Crystal  Space group  Case  Theory  Remark  Result
Hg4BeSe5  I-4  interstitial H  hybrid DFT (HSE06)  -  transition level above valence band (+1/0) 0.62 eV; transition level below conduction band (+1/0) 0.00 eV
LaPtSn  P6̄m2, hexagonal  under biaxial strain of -3.6% in the (112̄0) plane  DFT (r2SCAN)  without LO-TO splitting  highest zone-center phonon 177 cm⁻¹
LiTi₆C₅O₂  R3̄m, rhombohedral  -  DFT (r2SCAN)  -  calculated band gap 0.00 eV
HfY on amorphous Al2O3  -  -  DFT (r2SCAN)  a learned potential made the glass  work function of the parted electrode 2.89 eV; unrelaxed work of separation 3.64 J/m²
VNbMoP₃  R3, rhombohedral  -  OFR2  -  volume 14.5 Å³ per atom
cubic AlAs (110)/tetragonal AlInP₂ (112) [zincblende (110)] interface  -  -  r²SCAN+rVV10  -  work of separation 2.00 J/m²; shortest distance across 2.36 Å; interface dipole 0.06 eV
HfTi₄C₂N₃  R3m, rhombohedral  substitutional Zr on the Ti site (ZrTi) (site 3 of 4), 1/16 substitution  DFT (r2SCAN)  -  substitution energy 0.31 eV
BaScS₂F  P4/mmm, tetragonal  -  DFT (r2SCAN)  -  mean Bader basin volume (Ba) 25.9 Å³; mean Bader basin volume (Sc) 9.5 Å³; mean Bader basin volume (S) 29.2 Å³; mean Bader basin volume (F) 14.5 Å³
Cs₂YbBr₂F₂  I4/mmm, tetragonal  -  r²SCAN+rVV10  -  calculated band gap 0.59 eV
KRhPbH6  F-43m  -  r²SCAN shifted to the HSE06 gap + spin-orbit coupling  -  refractive index at long wavelengths 2.33; electronic permittivity 5.43; refractive index at 589 nm 2.49; Abbe number 10; onset of direct absorption at 1 per μm 2.97 eV; calculated onset above band gap 0.41 eV
Mo₅B₃  I4/mcm, tetragonal  -  DFT (r2SCAN)  -  shear modulus 178 GPa; Young's modulus 449 GPa; Poisson ratio 0.26; density 9.05 g/cm³; hydrostatic bulk modulus 310 GPa; universal anisotropy index 0.07
F-43m InP(110) on R-3m BaTiF6(01-12)  -  -  r²SCAN+rVV10  -  work of separation 0.37 J/m²; shortest distance across 2.27 Å; interface dipole 0.62 eV